Mg<sub>6</sub>ZnBe<sub>5</sub>Si<sub>6</sub>O<sub>24</sub> (P1, No. 1) | PBEsol, Reuss's bound at 300 K | Reuss bulk modulus at 300 K by PBEsol 130.7 GPa